{"formula": "CrV3Sb2(PO4)6", "sg": "No. 1", "xc": "r2SCAN+U", "magnetic moment per atom [Bohr magnetons per atom]": 0.0}
{"formula": "LaIr3", "sg": "No. 166", "xc": "optB86b-vdW", "magnetic moment per atom [Bohr magnetons per atom]": 0.0}